DFT results

## Y4Zr3O12 [P-1], (111) surface
the study of a molecule's splitting in DFT (r²SCAN, on a path from the gas that only a learned potential relaxed) results
remark: on (111)
energy barrier for dissociative chemisorption of H2O(g) with the chosen functional: 0.00 eV